Computed values

Cu3SiH [Pm-3m] | DFT-PBEsol | formation energy: 0.09 eV/atom
defect chalcopyrite CdGa2Se4 | DFT-HSE06 | calculated band gap: 2.44 eV [experiment: band gap = 2.43 eV (single crystal, photoelectric measurements)]